Simulation summary

Mn$_2$AgK$_3$Cl$_8$ (P$\bar{3}$m1, No. 164); r2SCAN+U+rVV10; formation enthalpy: -1.69 eV atom⁻¹
Cu$_2$YSb$_2$O$_4$S$_2$ (I4/mmm, No. 139); r2SCAN+rVV10; formation enthalpy: -1.59 eV atom⁻¹
Ta2OsB2 (P4/mnc); r2SCAN; formation enthalpy: -0.71 eV atom⁻¹
NbMn$_2$Ba$_3$O$_9$ (C2/m, No. 12); r2SCAN+U; formation enthalpy: -2.82 eV atom⁻¹
IrMgB$_4$ (Pbam, No. 55); r2SCAN; formation enthalpy: -0.25 eV atom⁻¹
IrCa$_4$Ge (C2/c, No. 15); r2SCAN; formation enthalpy: -0.50 eV atom⁻¹
Al$_4$Pd (Ccce, No. 68); r2SCAN; formation enthalpy: -0.19 eV atom⁻¹
Na$_4$Li$_2$Fe$_3$P$_4$O$_{16}$ (P$\bar{1}$, No. 2); r2SCAN+U; formation enthalpy: -2.37 eV atom⁻¹
Ca$_2$LiSbO (P4/mmm, No. 123); rMS-RPBEl; formation enthalpy: -1.63 eV atom⁻¹
silver(II) chloride (I4$_1$/amd, No. 141); rev-vdW-DF2; formation enthalpy: -0.46 eV atom⁻¹
Lu5ZrMnCo9Si2 (P3m1); r2SCAN; formation enthalpy: -0.34 eV atom⁻¹
Pd$_{15}$Se$_2$ (Pmma, No. 51); r2SCAN; formation enthalpy: -0.07 eV atom⁻¹
IrNiMg$_2$ (Fm$\bar{3}$m, No. 225); vdW-DF2; formation enthalpy: -0.46 eV atom⁻¹
Zn$_2$AuTi$_3$ (P4/mmm, No. 123); r2SCAN; formation enthalpy: -0.31 eV atom⁻¹
Al$_{31}$Ir$_3$Os$_5$Fe$_8$ (Pmm2, No. 25); r2SCAN; formation enthalpy: -0.44 eV atom⁻¹
MgCa$_3$F$_8$ (Immm, No. 71); WC (remark: doubtful: it includes the strain energy of another functional's geometry); formation enthalpy: -3.78 eV atom⁻¹